Computed values

BaZn$_{2}$ (space group C2/m)
functional: r2SCAN
mean Bader effective charge Q$_{B}$ of Ba: 1.19 e
mean Bader effective charge Q$_{B}$ of Zn: -0.59 e

Gd2RuGa6 (space group Fm-3m)
functional: r2SCAN
mean Bader effective charge Q$_{B}$ of Gd: 1.48 e
mean Bader effective charge Q$_{B}$ of Ru: -0.78 e
mean Bader effective charge Q$_{B}$ of Ga: -0.36 e

ZnVCl$_{4}$ (space group P2/m)
functional: r2SCAN+U+rVV10
mean Bader effective charge Q$_{B}$ of Zn: 1.21 e
mean Bader effective charge Q$_{B}$ of V: 1.44 e
mean Bader effective charge Q$_{B}$ of Cl: -0.66 e

Sr$_{2}$Pd$_{3}$Zn$_{4}$Al (space group P-4m2)
functional: r2SCAN
mean Bader effective charge Q$_{B}$ of Sr: 1.39 e
mean Bader effective charge Q$_{B}$ of Pd: -0.98 e
mean Bader effective charge Q$_{B}$ of Zn: -0.14 e
mean Bader effective charge Q$_{B}$ of Al: 0.70 e

KLaTeSe (space group R3m)
functional: r2SCAN+rVV10
mean Bader effective charge Q$_{B}$ of K: 0.80 e
mean Bader effective charge Q$_{B}$ of La: 1.81 e
mean Bader effective charge Q$_{B}$ of Te: -1.26 e
mean Bader effective charge Q$_{B}$ of Se: -1.34 e

C$_{13}$H$_{10}$CdFNO$_{5}$ (space group P-1)
functional: r2SCAN+rVV10
mean Bader effective charge Q$_{B}$ of N: -1.34 e
mean Bader effective charge Q$_{B}$ of H: 0.21 e
mean Bader effective charge Q$_{B}$ of Cd: 1.36 e
mean Bader effective charge Q$_{B}$ of C: 0.38 e
mean Bader effective charge Q$_{B}$ of O: -1.25 e
mean Bader effective charge Q$_{B}$ of F: -0.70 e

Ni$_{3}$OF$_{5}$ (space group Pm)
functional: r2SCAN+U
mean Bader effective charge Q$_{B}$ of Ni: 1.51 e
mean Bader effective charge Q$_{B}$ of O: -0.77 e
mean Bader effective charge Q$_{B}$ of F: -0.75 e

FePd3Pt2 (space group Cmmm)
functional: r2SCAN
mean Bader effective charge Q$_{B}$ of Fe: 0.96 e
mean Bader effective charge Q$_{B}$ of Pd: -0.07 e
mean Bader effective charge Q$_{B}$ of Pt: -0.37 e

ordered LaMg$_{0.5}$Zn$_{1.5}$ (space group P-3m1)
functional: r2SCAN
mean Bader effective charge Q$_{B}$ of La: 1.16 e
mean Bader effective charge Q$_{B}$ of Mg: 1.37 e
mean Bader effective charge Q$_{B}$ of Zn: -1.23 e

EuRuO$_{4}$ (space group Pbcn)
functional: r2SCAN
mean Bader effective charge Q$_{B}$ of Eu: 2.12 e
mean Bader effective charge Q$_{B}$ of Ru: 2.14 e
mean Bader effective charge Q$_{B}$ of O: -1.07 e

ordered Sr$_{0.5}$Ca$_{0.5}$Zn$_{2}$ (space group Imm2)
functional: r2SCAN
mean Bader effective charge Q$_{B}$ of Sr: 1.29 e
mean Bader effective charge Q$_{B}$ of Ca: 1.35 e
mean Bader effective charge Q$_{B}$ of Zn: -0.66 e

NiRhPdSn (space group I-4m2)
functional: r2SCAN
mean Bader effective charge Q$_{B}$ of Ni: 0.18 e
mean Bader effective charge Q$_{B}$ of Rh: -0.51 e
mean Bader effective charge Q$_{B}$ of Pd: -0.44 e
mean Bader effective charge Q$_{B}$ of Sn: 0.78 e

ScCoIrAl (space group F-43m)
functional: r2SCAN
mean Bader effective charge Q$_{B}$ of Sc: 1.54 e
mean Bader effective charge Q$_{B}$ of Co: -0.67 e
mean Bader effective charge Q$_{B}$ of Ir: -2.69 e
mean Bader effective charge Q$_{B}$ of Al: 1.82 e

Tl$_{2}$LaCu$_{3}$F$_{12}$ (space group P-1)
functional: r2SCAN+U
mean Bader effective charge Q$_{B}$ of Tl: 0.91 e
mean Bader effective charge Q$_{B}$ of La: 2.41 e
mean Bader effective charge Q$_{B}$ of Cu: 1.54 e
mean Bader effective charge Q$_{B}$ of F: -0.74 e

SrLaMg$_{6}$ (space group Amm2)
functional: r2SCAN
mean Bader effective charge Q$_{B}$ of Sr: 1.18 e
mean Bader effective charge Q$_{B}$ of La: 0.78 e
mean Bader effective charge Q$_{B}$ of Mg: -0.33 e

Sc$_{4}$Rh$_{2}$PdCu (space group R-3m)
functional: r2SCAN
mean Bader effective charge Q$_{B}$ of Sc: 1.56 e
mean Bader effective charge Q$_{B}$ of Rh: -1.86 e
mean Bader effective charge Q$_{B}$ of Pd: -1.48 e
mean Bader effective charge Q$_{B}$ of Cu: -1.04 e